Calculated properties

At the r2SCAN meta-GGA level, the strontium zinc oxide SrZnO₂ (space group Pna2₁, orthorhombic) shows an elastic constant C44 of 31.4 GPa, an elastic constant C55 of 20.8 GPa and an elastic constant C66 of 16.7 GPa.